First-principles data

- Y2NiRhO6 in P21/c: r²SCAN+U magnetic moment 1.0 μB/formula unit
- orthorhombic FeMg₂Sc₆ in Amm2, no. 38: r²SCAN total magnetic moment 0.19 μB/formula unit
- monoclinic MnTiHfMg₃N₆ in C2, no. 5: HSE12 (remark: another spin order may be lower) net magnetic moment 3.0 μB per formula unit
- orthorhombic FeIn₂RbF₁₀ in Pmma, no. 51: r²SCAN net magnetic moment 0.00 μB/formula unit
- orthorhombic CoLi₄O₄ in Cmcm, no. 63: GGA-PBE net moment 0.00 μB/formula unit
- tetragonal LiSiBO₄ in I4̄, no. 82: r²SCAN0 magnetic moment 0.00 μB/formula unit
- orthorhombic Ni₂PtCo₃Fe₂ in Cmmm, no. 65: GGA-PBEsol (remark: another spin order may be lower) total spin moment per formula unit 11.76 μB
- triclinic KTe₂F₉ in P1̄, no. 2: r²SCAN+rVV10 total magnetic moment 0.00 μB/formula unit
- tetragonal ThAsO₄Cl in P4/nmm, no. 129: r²SCAN total magnetic moment per formula unit 0.00 μB
- monoclinic IrK₂O₄ in C2/m, no. 12: GGA-PBEsol (remark: other calculations of this phase find no net moment) total spin moment per formula unit 1.00 μB
- trigonal Ir₃Os₈Mn₂Hf₁₁ in P3̄m1, no. 164: r²SCAN total magnetic moment per formula unit 4.79 μB
- tetragonal Ni₉As in P4/m, no. 83: GGA-PBE total spin moment 3.56 μB/formula unit
- cubic GaCr₃V₃Ge in Ia3̄, no. 206: r²SCAN total magnetic moment per formula unit 2.12 μ_B
- tetragonal TiCu₄S₄ in I4̄2m, no. 121: r²SCAN+rVV10 magnetic moment per formula unit 0.00 μB
- tetragonal Al₈MgLa₃ in P4̄m2, no. 115: r²SCAN magnetic moment 0.00 μB/formula unit
- tetragonal Ni₆PdCr in P4/mmm, no. 123: r²SCAN magnetic moment 2.78 μB per formula unit
- monoclinic PdTl₂Br₅Cl in Cm, no. 8: r²SCAN+rVV10 total spin moment 0.00 μB per formula unit
- orthorhombic NiSr₂O₃ in Immm, no. 71: r²SCAN+U net moment per formula unit 0.00 μB
- tetragonal WMn₂ZnN₄ in I4̄2m, no. 121: HSE total spin moment per formula unit 0.00 μB
- Na8Mn5O10 in Cm: r²SCAN (remark: another spin order may be lower) magnetic moment 17.00 μB per formula unit
- orthorhombic MoGa₂O₆ in Cmc2₁, no. 36: r²SCAN magnetic moment per formula unit 0.00 μB
- trigonal W₂Mg₃Cl₁₂ in P3̄1m, no. 162: r²SCAN+rVV10 magnetic moment per formula unit 6.00 μB
- monoclinic GaB in C2/m, no. 12: r²SCAN magnetic moment per formula unit 0.00 μB
- Ca2EuZn2Ga in I4/mmm: GGA-PBEsol (remark: another spin order may be lower) magnetic moment per formula unit 6.94 μB